## Ca4TaN4 (P-1), at 300 K
r²SCAN results
cubic anharmonic force as a percentage of the harmonic force at classical thermal displacements: 15
four-phonon scattering as a percentage of all scattering of heat-carrying phonons: 4
percentage of κ<sub>lat</sub> carried by phonon coherences: 7

## hexagonal CuAuAl<sub>2</sub>O<sub>4</sub> (P-6m2, hexagonal), at 600 K
r²SCAN results
cubic anharmonic force as a percentage of the harmonic force at classical thermal displacements: 19
four-phonon scattering as a percentage of all scattering of heat-carrying phonons: 13
percentage of κ<sub>lat</sub> carried by phonon coherences: 3

## MnVO<sub>3</sub>-I, at 300 K
r²SCAN+U results
cubic anharmonic force as a percentage of the harmonic force at classical thermal displacements: 16
four-phonon scattering as a percentage of all scattering of heat-carrying phonons: 6
percentage of κ<sub>lat</sub> carried by phonon coherences: 5

## orthorhombic IrPTe (Pbca, orthorhombic), at 600 K
r²SCAN results
cubic anharmonic force as a percentage of the harmonic force at classical thermal displacements: 15
four-phonon scattering as a percentage of all scattering of heat-carrying phonons: 10
percentage of κ<sub>lat</sub> carried by phonon coherences: 1

## Ag2CdSnS4 (Pmn21), at 300 K
r²SCAN+rVV10 results
cubic anharmonic force as a percentage of the harmonic force at classical thermal displacements: 24
four-phonon scattering as a percentage of all scattering of heat-carrying phonons: 34
percentage of κ<sub>lat</sub> carried by phonon coherences: 20

## rhombohedral Nd<sub>4</sub>Si<sub>3</sub>S<sub>12</sub> (R3c, rhombohedral), at 600 K
r²SCAN results
cubic anharmonic force as a percentage of the harmonic force at classical thermal displacements: 23
four-phonon scattering as a percentage of all scattering of heat-carrying phonons: 27
percentage of κ<sub>lat</sub> carried by phonon coherences: 66

## trigonal LaAlTeO<sub>6</sub> (P-31c, trigonal), at 600 K
r²SCAN results
cubic anharmonic force as a percentage of the harmonic force at classical thermal displacements: 17
four-phonon scattering as a percentage of all scattering of heat-carrying phonons: 7
percentage of κ<sub>lat</sub> carried by phonon coherences: 13

## ScAs3O9 (Cc), at 300 K
r²SCAN results
cubic anharmonic force as a percentage of the harmonic force at classical thermal displacements: 16
four-phonon scattering as a percentage of all scattering of heat-carrying phonons: 30
percentage of κ<sub>lat</sub> carried by phonon coherences: 25